{"compound": "CsRbKTe3", "space_group": "Amm2, orthorhombic", "method": "r2SCAN+rVV10", "net magnetization [Bohr magnetons per atom]": 0.00}
{"compound": "CaPt(OH)6", "space_group": "P-31c", "method": "r2SCAN+rVV10", "mass density [g/cm³]": 4.21, "energy of cohesion [eV/atom]": 4.14}
{"compound": "RbSnAs", "space_group": "P63mc, hexagonal", "method": "PBEsol", "calculated energy band gap [eV]": 0.33}
{"compound": "TaWMoIr", "space_group": "F-43m, cubic", "method": "PBEsol", "lowest optical-branch frequency at the BZ center (negative for an imaginary mode) [cm⁻¹]": 86.18}
{"compound": "Cs2KYBr6", "space_group": "P21/c, monoclinic", "method": "r2SCAN+rVV10", "mean atomic volume [Å³ per atom]": 38.8}
{"compound": "stannite-type Cu2CdSiTe4", "method": "HSE06", "calculated energy band gap [eV]": 1.29}
{"compound": "BN", "space_group": "F-43m", "method": "PBE", "reciprocal of the direction-averaged inverse hole effective mass [m0]": 0.517}
{"compound": "ScAl2N3", "space_group": "P3m1, trigonal", "system": "uniaxial [0001] strain of +3%, laterally clamped", "method": "PBEsol", "effective mass of electrons [m0]": 1.25}
{"compound": "SnSbSF3", "space_group": "Pm, monoclinic", "method": "HSE06", "calculated energy band gap [eV]": 3.05}
{"compound": "Cr2UO6", "space_group": "P-31m, trigonal", "method": "r2SCAN", "formation energy [eV/atom]": -2.81}
{"compound": "Mn2Fe2N", "space_group": "Cmmm", "system": "-1.5% uniaxial strain along [001]", "method": "LDA", "density of states N(E) averaged over approximately EF ± 0.2 eV [states/eV per atom]": 1.069, "DOS spin polarization near EF [%]": -0.33, "largest local spin magnetic moment μ_spin [Bohr magnetons]": 2.167}
{"compound": "KMgO6(O2)", "space_group": "I-4c2, tetragonal", "method": "r2SCAN", "mean atomic volume [Å³ per atom]": 14.2}
{"compound": "VZr2N3", "space_group": "I4/mmm, tetragonal", "method": "PBEsol", "remark": "not the ground state", "bulk elastic modulus [GPa]": 250}
{"compound": "Zr2B2C", "space_group": "R-3m, rhombohedral", "method": "PBE", "mean atomic volume [Å³ per atom]": 11.4}
{"compound": "RbBiO2", "space_group": "Ima2, orthorhombic", "method": "HSE06", "calculated Eg (direct) [eV]": 2.68}
{"compound": "AcAu5In", "space_group": "I-4m2, tetragonal", "method": "anisotropic Eliashberg theory in PBEsol", "Tc obtained by solving the anisotropic Eliashberg equations [K]": 0.6}